r2SCAN predicts that cubic Ru-Co-Al compound RuCo2Al (Fm-3m, #225) has a cell volume of 197.7 Å³ and a number of atoms in the cell of 16.

r2SCAN predicts that cubic Fe13Ge3 (iron germanide) (Pm-3m, #221) has a unit cell volume of 192.6 Å³ and a number of formula units Z of 1.

r²SCAN+rVV10 gives orthorhombic CaMgPbSnTe4 (Pmmm, #47) a volume of the unit cell of 250.2 Å³, a number of formula units Z of 1 and a volume per atom of 31.28 Å³.

r²SCAN+rVV10 gives monoclinic HfPtS4 (hafnium platinum sulfide) (P2/m, #10) a conventional cell volume (Z = 1) of 123.6 Å³.

PBE predicts that tetragonal Fe2NiO3 (iron nickel oxide) (I4/mmm, #139) has a unit cell volume of 115.5 Å³, a number of formula units Z of 2 and a volume per atom of 9.625 Å³.

MS-B86bl predicts that cubic In-Sn compound In3Sn (Pm-3m, #221) has a volume of the conventional unit cell (4 atoms) of 105.5 Å³.

GFN1-xTB (tight binding) predicts that Si5GeN8 (Pm) has a cell volume (14 atoms) of 161.9 Å³.

PBEsol gives tetragonal InN (indium nitride) (P4_2/mnm, #136) a unit cell volume of 129.8 Å³ and a number of atoms in the cell of 8.

MS-PBEl predicts that FeB-type HfSi (Pnma) has a unit cell volume (8 atoms) of 135.2 Å³.

PBEsol gives Ni4Cu (I4/m) a cell volume V of 105.4 Å³ and a number of atoms in the cell of 10.

HSE06+D3(BJ) predicts that trigonal SSe2TeV2 (P3m1, #156) has a unit cell volume of 120.0 Å³ and a number of atoms in the cell of 6.

rVV10 predicts that WTa3Se5Te3 (P3m1) has a unit cell volume of 293.0 Å³, a number of formula units Z of 1 and a volume per atom of 24.42 Å³.

PBE+D3 predicts that CdCl2 (R-3m) has a unit cell volume (hexagonal axes, Z = 3) of 226.3 Å³ and a volume per atom of 25.15 Å³.

r2SCAN gives tetragonal Pd-Pt-Al compound Pd6Pt2Al (P4_2/mnm, #136) a unit-cell volume (Z = 2) of 266.2 Å³ and a volume per atom of 14.79 Å³.

r2SCAN predicts that HfZr3BN3 (Pm-3m) has a conventional cell volume of 100.0 Å³ and a number of formula units Z of 1.

r²SCAN-L predicts that tetragonal BaNb5O8 (barium niobium oxide) (P4/m, #83) has a unit cell volume of 181.3 Å³ and a number of formula units Z of 1.

r2SCAN gives hexagonal NaBaN (sodium barium nitride) (P-62m, #189) a unit-cell volume (9 atoms) of 172.2 Å³.

r2SCAN gives tetragonal HfSnC2 (hafnium tin carbide) (P-4m2, #115) a cell volume (4 atoms) of 64.34 Å³.

r2SCAN gives orthorhombic RhIrO4 (rhodium iridium oxide) (Cmmm, #65) a conventional cell volume of 126.1 Å³ and a number of formula units Z of 2.

r2SCAN predicts that orthorhombic CsI10P2Rb3 (Pmm2, #25) has a unit cell volume of 741.1 Å³ and a number of formula units Z of 1.

r2SCAN predicts that half-Heusler NbRuSb (F-43m) has a conventional cell volume of 233.9 Å³ and a number of formula units Z of 4.

PBEsol predicts that sudburyite (PdSb) has a cell volume (4 atoms) of 80.64 Å³ and a volume per atom of 20.16 Å³.

rev-vdW-DF2 predicts that RbCl2 (I4/mmm) has a volume of the unit cell of 407.6 Å³ and a number of atoms in the cell of 12.

r2SCAN gives monoclinic AlAsIn2P2 (Cm, #8) a conventional cell volume (24 atoms) of 593.3 Å³.